Calculated properties

| Formula | Space group | Case | Functional | Result |
|---|---|---|---|---|
| AgCuIn₂Te₄ | I4̄2m | under biaxial strain of +2% in the (001) plane | LDA | volume per atom 30.8 Å³/atom |
| Hf2TiIn | I4/mmm | - | r2SCAN | unscreened free-electron (Drude) plasma energy 2.65 eV; minimum unscreened plasma energy over polarizations 1.69 eV; ħω of the lowest plasmon 14.87 eV; solar absorptance of an opaque sample 43 %; visible transmittance T_vis at a film thickness of 10 nm 21 %; width of the photon-energy range with hyperbolic dispersion 0.00 eV |